Calculated properties

According to SOGGA, ordered Hg0.25Cd0.75Se0.5Te0.5 in R3m, No. 160 has a volume of the conventional unit cell (hexagonal axes) of 742.4 Å³ and a number of atoms in the cell of 24.

According to DFT-PBEsol, Zr2Ti2PbSb in I4mm, No. 107 has a unit cell volume (12 atoms) of 245.9 Å³.

According to DFT-PBEsol, NaBa2TcH6 in Fm-3m, No. 225 has a cell volume V of 528.4 Å³ and a number of formula units Z of 4.

According to DFT-r2SCAN, Cd2ZnO3 in C2/m, No. 12 has a conventional cell volume of 321.2 Å³, a number of formula units Z of 4 and a volume per atom of 13.38 Å³.

According to PBE+U, Gd3Ag4Ge4 in Immm, No. 71 has a unit cell volume (Z = 2) of 460.0 Å³.

According to DFT-r2SCAN, Cs2NaSbF6 in R3m, No. 160 has a cell volume (hexagonal axes, Z = 3) of 873.6 Å³ and a volume per atom of 29.12 Å³.

At the r2SCAN+rVV10 level, Sr2TaO4 in I4/mmm, No. 139 shows a unit cell volume (Z = 2) of 202.0 Å³.

According to PBE+U, HgV2O4 in I41/a, No. 88 has a cell volume V of 357.0 Å³, a number of formula units Z of 4 and a volume per atom of 12.75 Å³.

At the DFT-HSE06 level, Sr2Mn2BiAs3 in Imm2, No. 44 shows a unit cell volume (Z = 2) of 406.9 Å³.

According to DFT-PBEsol, Ru3Pt in Pm-3m, No. 221 has a unit-cell volume (4 atoms) of 54.80 Å³.

According to PET-OMAD-S (machine-learned potential), TaW7 in P4/mmm, No. 123 has a cell volume V of 127.2 Å³, a number of atoms in the cell of 8 and a volume per atom of 15.90 Å³.

At the DFT-r2SCAN level, Hg2Ge3S7 in P2, No. 3 shows a volume of the conventional unit cell of 316.2 Å³ and a number of atoms in the cell of 12.

At the DFT-PBEsol level, In3GaAl2Sb5P in Cm, No. 8 shows a cell volume (24 atoms) of 721.4 Å³.

According to PET-MAD-S 1.6 (machine-learned potential), Pd2CuSn in Pmmm, No. 47 has a unit cell volume (16 atoms) of 247.9 Å³.

At the r2SCAN+U level, La2MgNiO5 in Pnma shows a unit-cell volume of 488.5 Å³ and a number of formula units Z of 4.

According to r2SCAN+rVV10, WInOBr4 in C2/m, No. 12 has a volume of the unit cell (14 atoms) of 357.4 Å³ and a volume per atom of 25.53 Å³.

According to SevenNet-l3i5 (machine-learned potential), CdTiTeO6 in P312, No. 149 has a cell volume (9 atoms) of 115.9 Å³.

According to DFT-PBEsol, Sc2InGaSi4O14 in C2 has a volume of the unit cell of 499.4 Å³, a number of atoms in the cell of 44 and a volume per atom of 11.35 Å³.

At the DFT-PBEsol level, BaCdH4F8 in F222, No. 22 shows a conventional cell volume of 693.3 Å³, a number of formula units Z of 4 and a volume per atom of 12.38 Å³.

According to rigid-ion Morse (force field), 2H-CuAlO2 has a unit-cell volume of 78.72 Å³ and a number of formula units Z of 2.

According to DFT-r2SCAN, Cd3S2Te in Imm2, No. 44 has a cell volume V of 340.0 Å³ and a number of atoms in the cell of 12.

According to DFT-PBEsol, BaHgO2 in R-3m, No. 166 has a unit-cell volume (hexagonal axes, 12 atoms) of 280.2 Å³ and a volume per atom of 23.35 Å³.

According to DFT (LDA), TiO2 in P3121 has a unit cell volume (9 atoms) of 173.5 Å³.

At the PET-MAD-S 1.6 (machine-learned potential) level, YTeF in R-3m, No. 166 shows a cell volume V (hexagonal axes, Z = 6) of 440.9 Å³ and a volume per atom of 24.50 Å³.